crystal & symmetry & case & theory & result \\
\hline
Cr₅Se₆S₂ & P3̄m1 & - & DFT-r2SCAN & states at the Fermi level 0.28 per eV per atom \\
ErCuS2 & Pnma & Ni on Cu's site & r²SCAN with HSE06 band edges & unpaired electrons (charge +1) 2; unpaired electrons (charge 0) 1; unpaired electrons (charge -1) 0.00 \\